{"compound": "rhombohedral Mg3Hg4Se2Te5", "space_group": "R3m", "method": "HSE06 hybrid DFT", "conventional cell volume (hexagonal axes, 42 atoms) [Å³]": 1366}
{"compound": "monoclinic BiSbS3", "space_group": "C2", "method": "CHGNet 0.3.0 (machine-learned potential)", "remark": "doubtful: it relaxed to a cell whose proportions differ from the given one's by over 8%", "conventional cell volume [Å³]": 525.6, "number of formula units Z": 4}
{"compound": "Cs2BrCl", "space_group": "P4/mmm", "method": "DFT (PBE)", "conventional cell volume [Å³]": 159.0, "number of formula units Z": 1, "volume per atom [Å³]": 39.74}
{"compound": "orthorhombic LaPdZn2Si", "space_group": "Imm2", "method": "HSE06 hybrid DFT", "conventional cell volume [Å³]": 190.5, "number of atoms in the cell": 10, "volume per atom [Å³]": 19.05}
{"compound": "hexagonal LaPO4", "space_group": "P6222", "method": "DFT (PBEsol)", "conventional cell volume (18 atoms) [Å³]": 288.4}
{"compound": "trigonal TlCdCrCl6", "space_group": "P312", "method": "r2SCAN meta-GGA", "conventional cell volume (9 atoms) [Å³]": 258.2, "volume per atom [Å³]": 28.69}
{"compound": "GaB3N2P2", "space_group": "Pmm2", "method": "PET-OMAD-S+D3(BJ) (machine-learned potential)", "conventional cell volume [Å³]": 101.3, "number of formula units Z": 1}
{"compound": "orthorhombic KGaSb4", "space_group": "Pnma", "method": "r2SCAN+rVV10", "conventional cell volume (Z = 4) [Å³]": 772.6, "volume per atom [Å³]": 32.19}
{"compound": "SrZn2Sb2", "space_group": "P-3m1", "method": "PET-MAD-S 1.6 (machine-learned potential)", "conventional cell volume [Å³]": 135.9, "number of formula units Z": 1}
{"compound": "triclinic SiGeO4", "space_group": "P1", "method": "DFT (PBEsol)", "conventional cell volume [Å³]": 237.6, "number of formula units Z": 3}
{"compound": "triclinic Gd2Mg2O5", "space_group": "P-1", "method": "r2SCAN meta-GGA", "conventional cell volume [Å³]": 925.9, "number of atoms in the cell": 72, "volume per atom [Å³]": 12.86}
{"compound": "rhombohedral Sc4RhLi2Ga", "space_group": "R-3m", "method": "r2SCAN meta-GGA", "conventional cell volume (hexagonal axes) [Å³]": 443.7, "number of formula units Z": 3, "volume per atom [Å³]": 18.49}